Compound; Space group; Case; lab value; Functional; Remark; Result
3R-tungsten(IV) sulfide; R3m, no. 160; P-for-S substitution, site 3a at 0 0 0.42; -; HSE06; -; "transition level ε(0/-) measured from the VBM 0.09 eV; transition level ε(0/-) measured down from the CBM 1.51 eV"
Y4Ir7Ge6; Im-3m; -; -; Meep, on r2SCAN; -; "dense-line contrast of the mask 95.1 %; mask-induced best-focus difference between two pitches 6.2 nm"
Ba2Au3InBi4; P-4m2, no. 115; -; -; r2SCAN+rVV10; -; E_f -0.52 eV/atom
Dy3NiAlS7; P6_3, no. 173; -; -; r2SCAN; -; compression modulus 70 GPa
iron tetraphosphide; C222_1, no. 20; -; -; r2SCAN; -; "hole effective mass along the a axis 0.73 m_0; c-axis hole mass mh,c 1.1 m_0; mh* (∥ b) 1.2 m_0"
Fe3Al; P2/m; -; "Fe3Al (Fm-3m): saturation magnetisation = 1.4 T; Fe3Al (phase not stated): magnetic anisotropy constant = 0.004 MJ/m³ (quenched, disordered, 13.9 wt% Al)"; r2SCAN + spin-orbit coupling; -; "MAE density 0.20 MJ/m³; magneto-crystalline anisotropy energy E_MCA 0.021 meV per magnetic atom; μ₀H_K 0.29 T; magnetic hardness parameter 0.28; theoretical maximum energy product 342 kJ/m³; spin magnetization 1.79 T"
SrTcO4I; C2/m, no. 12; -; -; r2SCAN+rVV10; -; "Tc quadrupolar coupling constant CQ (absolute value) 4.13 MHz; highest-frequency Tc NQR line 0.655 MHz; main component Vzz of the EFG tensor at I 5.32 ×10²¹ V/m²; quadrupole asymmetry parameter for iodine 0.81; I quadrupolar coupling constant CQ (absolute value) 88.4 MHz; highest-frequency I NQR line 24.1 MHz"
Tl4MoF7; C2/m; -; -; HSE06; -; max abs(m) in Mo atomic spheres 1.72 Bohr magnetons
CaV3(P2O7)2; P2_1/c, no. 14; -; -; r2SCAN+U; -; "electron DOS effective mass 0.55 m_0; effective density of states for electrons at room temperature 1e+19 cm⁻³; separation between the lowest conduction band and the next one of the same spin 0.29 eV; hole DOS effective mass 24 m_0; effective valence band density of states (300 K) 2.9e+21 cm⁻³; VB1–VB2 splitting in the spin channel of the VBM 0.00 eV"
Ti2CuZn; P4/mmm, no. 123; -; -; r2SCAN; -; calculated band gap Eg 0.00 eV
La8Sn3Sb3; C2, no. 5; -; -; r2SCAN+rVV10; -; E_f -1.14 eV/atom
La2Ni3CuSb4; P-4m2, no. 115; -; -; r2SCAN; -; "plasma frequency ωp 3.19 eV; square root of the mean-square Fermi velocity 5.00 ×10⁵ m/s; product of resistivity and mean free path 26.0 ×10⁻¹⁶ Ω m²; minimum unscreened plasma frequency 2.78 eV; largest principal value of ωp 3.38 eV; ρλ product along the best axis 22.8 ×10⁻¹⁶ Ω m²"
TaC(100)/SnSe2 monolayer junction; -; -; -; r2SCAN+rVV10 with HSE06 band edges; "the sheet didn't stay whole; this method failed a lab check: a barrier's change between two contacts, against spectra"; "Schottky barrier Φn 0.051 eV; Schottky barrier Φp 1.384 eV"
Mg3WN4; Pm, no. 6; -; -; r2SCAN; -; "calculated min. direct gap 3.36 eV; calculated Eg (with SOC) 3.36 eV"
CaPdAl; Pnma, no. 62; -; -; r2SCAN; -; worst-axis ρ0λ 42.5 ×10⁻¹⁶ Ω m²
Ca2NiF6; P4_2/mnm, no. 136; -; -; r2SCAN+U shifted to the HSE06 gap; -; "lowest photon energy with direct absorption coefficient α_dir ≥ 1 μm⁻¹ 8.06 eV; calculated absorption threshold measured from the band-gap energy 1.52 eV; lowest photon energy with direct absorption coefficient α_dir ≥ 10 μm⁻¹ 8.45 eV; direct-transition absorption coefficient α(589 nm) 0.00 per μm; ideal solar cell efficiency η (thickness L = 0.5 μm, direct absorption) 0.0 %"
Ni3TiSb2(PO4)6; R3, no. 146; -; -; r2SCAN+U; -; "main component Vzz of the EFG tensor at Ti 1.04 ×10²¹ V/m²; quadrupole asymmetry parameter for titanium 0.00; Ti quadrupolar coupling constant CQ (absolute value) 6.21 MHz; highest-frequency Ti NQR line 1.33 MHz"
BeAl2SiN4; I-42m; C on N's site, in the growth that favours it most; -; r2SCAN with HSE06 band edges; -; "formation energy (charge +3, Fermi level at VBM) 1.27 eV; formation energy (charge +2, Fermi level at VBM) 1.82 eV; formation energy (charge +1, Fermi level at VBM) 1.32 eV; formation energy (charge 0, Fermi level at VBM) 2.59 eV; formation energy (charge -1, Fermi level at VBM) 4.86 eV"
TiSeHI; R3m, no. 160; -; -; LDA; -; E_f -0.97 eV/atom
Mg2IrGa; P6_3/mmc, no. 194; -; -; r2SCAN; metallic, and in good metals electrons carry most of the heat; "ratio of bulk modulus to shear modulus 2.39; P-wave velocity VP 4.68 km/s; shear wave velocity 2.43 km/s; Debye velocity 2.72 km/s; T_Debye 312 K; κph,min 0.79 W/(m K)"
NiAsO2; P1, no. 1; -; -; r2SCAN+U; -; "elastic modulus c45 7.5 GPa; elastic modulus c46 9.5 GPa; elastic modulus c56 -0.8 GPa"
SrCaLaBiO6; Pc; -; -; r2SCAN; signs depend on the cell's orientation; "electro-optic tensor element r13 2.95 pm/V; electro-optic tensor element r23 -2.91 pm/V; electro-optic tensor element r11 2.55 pm/V; electro-optic tensor element r31 -2.30 pm/V; electro-optic tensor element r42 -2.11 pm/V; electro-optic tensor element r51 1.78 pm/V"
silver vanadium trioxide; P2_1/m, no. 11; -; -; r2SCAN; -; "elastic modulus c11 106 GPa; elastic modulus c12 61.9 GPa; elastic modulus c13 34.0 GPa; elastic modulus c22 213 GPa; elastic modulus c23 53.9 GPa; elastic modulus c33 61.3 GPa"
TaIrGa; P-62m, no. 189; -; -; r2SCAN; -; "unscreened plasma frequency 3.2 eV; rms Fermi velocity √⟨v_F²⟩ 0.42 ×10⁶ m/s; Fermi-level density of states g(EF) summed over spin 0.34 per eV per atom; dimensionless electron–phonon coupling (EPC) strength λ 0.52; transport EPC parameter 0.61; phonon energy at 50% of the integrated transport EPC strength λtr 14 meV"
InNbTeO5(TeO3); Pca2_1, no. 29; -; -; r2SCAN; -; "Nb quadrupolar coupling constant CQ (absolute value) 61.0 MHz; highest-frequency Nb NQR line 9.95 MHz"
Na3SiSe4; P2_1/c, no. 14; interstitial H atom; -; r2SCAN+rVV10 with HSE06 band edges; -; "number of singly occupied orbitals in the +1 charge state 0.00; number of singly occupied orbitals in the 0 charge state 1; number of singly occupied orbitals in the -1 charge state 0.00"
Ag3SeF2; Immm, no. 71; -; -; r2SCAN; -; "plasma frequency ωp 3.20 eV; square root of the mean-square Fermi velocity 5.26 ×10⁵ m/s; product of resistivity and mean free path 26.9 ×10⁻¹⁶ Ω m²; minimum unscreened plasma frequency 0.84 eV; largest principal value of ωp 5.38 eV; ρλ product along the best axis 9.81 ×10⁻¹⁶ Ω m²"
Sc6Se2S; P2_1/c, no. 14; -; -; r2SCAN; -; "main component Vzz of the EFG tensor at Se 3.81 ×10²¹ V/m²; quadrupole asymmetry parameter for selenium 0.22; main component Vzz of the EFG tensor at S 1.98 ×10²¹ V/m²; quadrupole asymmetry parameter for sulfur 0.54; S quadrupolar coupling constant CQ (absolute value) 3.32 MHz; highest-frequency S NQR line 1.74 MHz"
CO2-III; Cmce; -; -; HSE06+D3; -; calculated band gap Eg 8.33 eV
Y5CuAg4; P4/mmm, no. 123; -; -; r2SCAN; -; "minimum yttrium–copper bond distance d_min 3.04 Å; minimum yttrium–silver bond distance d_min 3.13 Å"
TiGeSi; F222, no. 22; -; -; AM05; -; density of states N(E) averaged over approximately EF ± 0.2 eV 0.372 states/eV per atom
Hf8CuRuRh2; I4/mmm, no. 139; -; -; r2SCAN; -; density of states N(E) averaged over approximately EF ± 0.4 eV 0.704 states/eV per atom